Computed values

Within PBE+D3(BJ), In4Se3S [P3m1] is found to have a volume of the conventional unit cell of 229.7 Å³ and a number of formula units Z of 1.

Mo<sub>2</sub>HfTaC<sub>2</sub>N<sub>2</sub> [C2/m, no. 12] was studied in DFT-PBEsol, where its volume of the conventional unit cell (32 atoms) equals 340.3 Å³.